Simulation summary

| compound | symmetry | theory | calculated E_gap [eV] |
|---|---|---|---|
| WBr2Cl2 | C2/m, monoclinic | HSE06 | 1.11 |